crystal, space group, case, functional, result
PdCuGe, C2/m, -, r2SCAN, unscreened free-electron (Drude) plasma energy 5.04 eV; minimum unscreened ħω_p over polarizations 4.53 eV; lowest plasmon energy 17.19 eV; negative of the ratio of the real to the imaginary part of the permittivity at 633 nm 0.35; solar absorptance α_s (opaque) 36 %; daylight transmission at 10 nm thickness 23 %
Hf4CuSi4, "C2/m, monoclinic", -, r2SCAN, mean interband ε″ (800–2500 nm) 29
TaCo4Au, F-43m, no spin, WC, DOS within ~0.2 eV of E_F 1.834 states/eV per atom
BaAu10Sb, Pmmm, -, r2SCAN, real relative permittivity (n² − k²) at 633 nm -6.6; imaginary part of the dielectric constant at a wavelength of 633 nm 17